Calculated properties

Task: estimate the DFT-r2SCAN result for Cu(AsF6)F (Imma).
Answer: shortest As–F bond length 1.70 Å and shortest Cu–F bond length 1.84 Å

Q: What does DFT-r2SCAN give for CuSb (Cmcm)?
A: The minimum Cu–Cu interatomic distance is 2.54 Å and the shortest Cu–Sb bond length is 2.64 Å.

Q: What does r2SCAN+U+rVV10 give for K4Cu3Br10 (I4/mmm)?
A: The shortest Cu–Br bond length is 2.52 Å and the shortest K–Br bond length is 3.24 Å.

Q: What does DFT-r2SCAN give for Mg4Ag5Ga2 (P2/m)?
A: The minimum Ga–Ga interatomic distance is 2.54 Å, the shortest Ag–Ga bond length is 2.65 Å, the minimum Ag–Ag interatomic distance is 2.78 Å, the shortest Mg–Ag bond length is 2.85 Å and the shortest Mg–Ga bond length is 2.87 Å.

Q: What does DFT-r2SCAN give for Sc2TiGaN (P4/mmm)?
A: The shortest Ti–N bond length is 2.05 Å, the shortest Sc–N bond length is 2.19 Å and the shortest Sc–Ga bond length is 3.00 Å.

Task: estimate the DFT-r2SCAN result for ScNi2B2 (C2/c).
Answer: minimum B–B interatomic distance 1.71 Å, shortest Ni–B bond length 1.96 Å and shortest Sc–B bond length 2.58 Å

Task: estimate the DFT-r2SCAN result for Ni7Si (Fm-3m).
Answer: minimum Ni–Ni interatomic distance 2.46 Å and shortest Ni–Si bond length 2.46 Å

Task: estimate the DFT-r2SCAN result for BaFeOsP2 (I-4m2).
Answer: shortest Fe–P bond length 2.31 Å, shortest Os–P bond length 2.31 Å and shortest Ba–P bond length 3.37 Å

Q: What does r2SCAN+rVV10 give for C11H9NO4 (P2_1)?
A: The shortest H–O bond length is 0.99 Å, the shortest C–H bond length is 1.08 Å, the shortest C–O bond length is 1.21 Å, the minimum C–C interatomic distance is 1.38 Å and the shortest C–N bond length is 1.39 Å.

Task: estimate the DFT-r2SCAN result for Sc2ZrAl (I-4m2).
Answer: shortest Sc–Al bond length 3.06 Å and shortest Sc–Zr bond length 3.06 Å

Q: What does r2SCAN+rVV10 give for Au4Sn2Bi3 (C2/m)?
A: The shortest Au–Sn bond length is 2.78 Å and the shortest Au–Bi bond length is 2.86 Å.

Q: What does r2SCAN+U give for RbCuGaF6 (C2)?
A: The shortest Ga–F bond length is 1.85 Å, the shortest Cu–F bond length is 1.93 Å and the shortest Rb–F bond length is 2.79 Å.

Q: What does DFT-r2SCAN give for AcCu2GeSi (I4mm)?
A: The shortest Cu–Si bond length is 2.44 Å, the shortest Cu–Ge bond length is 2.52 Å and the shortest Ac–Cu bond length is 3.28 Å.

Task: estimate the DFT-r2SCAN result for Sr2PH (P2_1/c).
Answer: shortest Sr–H bond length 2.49 Å and shortest Sr–P bond length 3.07 Å

Q: What does DFT-r2SCAN give for InBO2 (P4_1)?
A: The shortest B–O bond length is 1.35 Å and the shortest In–O bond length is 2.30 Å.

Q: What does r2SCAN+rVV10 give for C6H2N3Cl3 (P2_1)?
A: The shortest C–H bond length is 1.08 Å, the minimum N–N interatomic distance is 1.13 Å, the minimum C–C interatomic distance is 1.38 Å, the shortest C–N bond length is 1.40 Å and the shortest C–Cl bond length is 1.72 Å.

Task: estimate the r2SCAN+rVV10 result for Y5SbSe4 (Immm).
Answer: shortest Y–Se bond length 2.87 Å and shortest Y–Sb bond length 2.92 Å

Task: estimate the r2SCAN+rVV10 result for Cs2CaCe2S6 (C2/m).
Answer: shortest Ce–S bond length 2.73 Å, shortest Ca–S bond length 2.84 Å and shortest Cs–S bond length 3.50 Å

Q: What does r2SCAN+U give for MgMnF4 (Cmmm)?
A: The shortest Mg–F bond length is 1.97 Å and the shortest Mn–F bond length is 2.11 Å.

Task: estimate the DFT-r2SCAN result for La3OS3 (Pnma).
Answer: shortest La–O bond length 2.35 Å and shortest La–S bond length 2.88 Å

Q: What does r2SCAN+U+rVV10 give for Cs2MgNiBr6 (R-3m)?
A: The shortest Ni–Br bond length is 2.58 Å, the shortest Mg–Br bond length is 2.65 Å and the shortest Cs–Br bond length is 3.75 Å.

Task: estimate the DFT-r2SCAN result for Nb14VPt (P4/mmm).
Answer: shortest Nb–V bond length 2.81 Å, minimum Nb–Nb interatomic distance 2.82 Å and shortest Nb–Pt bond length 2.84 Å

Task: estimate the DFT-r2SCAN result for Sr3Cu4Zn2 (C2/m).
Answer: shortest Cu–Zn bond length 2.49 Å, minimum Cu–Cu interatomic distance 2.56 Å and shortest Sr–Cu bond length 3.01 Å

Q: What does DFT-r2SCAN give for La2Mg5 (Ibam)?
A: The minimum Mg–Mg interatomic distance is 3.01 Å and the shortest La–Mg bond length is 3.27 Å.

Task: estimate the DFT-r2SCAN result for zinc hexafluorostannate (R-3).
Answer: shortest Sn–F bond length 1.97 Å and shortest Zn–F bond length 2.02 Å

Task: estimate the r2SCAN+rVV10 result for NbAsPCl13 (Cmc2_1).
Answer: shortest P–Cl bond length 1.95 Å, shortest As–Cl bond length 2.19 Å and shortest Nb–Cl bond length 2.35 Å

Q: What does DFT-r2SCAN give for CaLaSi2 (Cmcm)?
A: The minimum Si–Si interatomic distance is 2.41 Å, the shortest Ca–Si bond length is 3.10 Å and the shortest La–Si bond length is 3.15 Å.

Task: estimate the r2SCAN+rVV10 result for KTlAgBr5 (C2/c).
Answer: shortest Ag–Br bond length 2.59 Å, shortest Tl–Br bond length 2.60 Å and shortest K–Br bond length 3.22 Å

Task: estimate the DFT-r2SCAN result for Nb14VGa (P4/mmm).
Answer: minimum Nb–Nb interatomic distance 2.81 Å, shortest Nb–V bond length 2.81 Å and shortest Nb–Ga bond length 2.87 Å

Q: What does DFT-r2SCAN give for Li3Sb2(PO4)3 (P2_1/c)?
A: The shortest P–O bond length is 1.49 Å, the shortest Li–O bond length is 1.92 Å and the shortest Sb–O bond length is 2.02 Å.

Q: What does DFT-r2SCAN give for Y2GeO4(CO3) (P-1)?
A: The shortest C–O bond length is 1.28 Å, the shortest Ge–O bond length is 1.73 Å and the shortest Y–O bond length is 2.22 Å.

Task: estimate the DFT-r2SCAN result for CsInSn2F8 (P-1).
Answer: shortest Sn–F bond length 2.02 Å, shortest In–F bond length 2.07 Å and shortest Cs–F bond length 2.90 Å